Computed values

Crystal, Symmetry, Functional, Remark, "Undoped Seebeck coefficient (a, 600 K) [μV/K]", "Undoped Seebeck coefficient (a, 900 K) [μV/K]", "Undoped Seebeck coefficient (b, 600 K) [μV/K]", "Undoped Seebeck coefficient (b, 900 K) [μV/K]", "Undoped Seebeck coefficient (c, 600 K) [μV/K]", "Undoped Seebeck coefficient (c, 900 K) [μV/K]"
PdMg2O4, "Imma, orthorhombic", r2SCAN with spin–orbit coupling, "The undoped crystal's own electrons and holes change the coefficient by 10 μV/K or more up to 10¹⁹ per cm³ at 900 K, and the second set's often at heavier doping and lower temperature too. Those values hang on the gap, and on giving electrons and holes the same relaxation time. r2SCAN usually makes a gap too narrow. HSE06 gives these bands a gap of 2.47 eV", -115, -75, -974, -723, -101, 7